First-principles data

We ran rVV10 on trigonal Ga2SeS (P3m1) (uniaxial strain ε = +1.5% along [1-100]) and found that its lowest ω_opt(Γ) (< 0 if imaginary) is 20.71 cm⁻¹.

We ran r2SCAN+rVV10 on P4_2/mnm magnesium fluoride (100)/P4_2/mnm ruthenium dioxide (100) (remark: an idealized interface; this method failed its lab check) and found that its ion-relaxed inverse interfacial capacitance Ci⁻¹ is 2.3 m²/F and its EOT increase with ions allowed to relax is 0.8 Å.

When La_{Pb} in clausthalite (lead selenide) (in the growth limit that most favours this defect) is calculated with r2SCAN+rVV10 with HSE06 band edges (remark: further charges may be stable), the formation energy for EF in the middle of the band gap is -0.30 eV.

We ran r²SCAN on tetragonal Ti2MnAl (P4/mmm) and found that its interband imaginary permittivity ε″ at 0.5 eV is 37, its interband imaginary permittivity ε″ at 0.75 eV is 28, its interband imaginary permittivity ε″ at 1 eV is 24, its interband imaginary permittivity ε″ at 1.25 eV is 21, its interband imaginary permittivity ε″ at 1.5 eV is 27 and its interband imaginary permittivity ε″ at 2 eV is 30.

We ran r2SCAN+D3(BJ) on triclinic Hf2Se4Br3Cl (P1) and found that its atomic volume is 27.1 Å3/atom.

We ran r²SCAN on a rhombohedral ThHg6(11-20) slab (R-3) and found that its surface formation energy is 0.49 J m-2.

We ran HSE06 on Yb on Si's site in amorphous Si3N4 (mean over sites) (remark: this method missed its lab check in oxides; a learned potential made the glass) and found that its vertical defect level above Ev, charge state 0 to -1 is 1.95 eV, its vertical (Franck–Condon) 0 → -1 transition level below the CBM is 2.27 eV, its vertical defect level above Ev, charge state -2 to -1 is 3.04 eV and its vertical (Franck–Condon) -2 → -1 transition level below the CBM is 1.17 eV.

When orthorhombic TiAsTe (Immm) is calculated with r2SCAN+rVV10, the heat of formation is -0.79 eV/atom.